{"compound": "Ba₃O₇Ru₂", "space_group": "I4/mmm, #139", "method": "r²SCAN", "volume [Å³ per atom]": 14.4}
{"compound": "Ga₄Mo₂Y", "space_group": "I4/mmm, #139", "method": "r²SCAN", "volume [Å³ per atom]": 16.8}